Computed values

At the PBE0 level, monoclinic BaSiO₃ (space group P2₁, no. 4) shows a unit cell volume of 166.2 Å³, a number of atoms in the cell of 10 and a volume per atom of 16.62 Å³.
According to rVV10, triclinic C₂₂H₁₅F₂O₆P (space group P1, no. 1) has a unit cell volume of 499.2 Å³ and a number of atoms in the cell of 46.
According to r2SCAN, trigonal Hf₃PtCu₂ intermetallic (space group P-3m1, no. 164) has a unit cell volume (Z = 1) of 103.9 Å³.
At the PBEsol level, rhombohedral Sr₈RuIrO₁₂ (strontium ruthenium iridium oxide) (space group R-3, no. 148) shows a unit cell volume (hexagonal axes, 66 atoms) of 953.8 Å³ and a volume per atom of 14.45 Å³.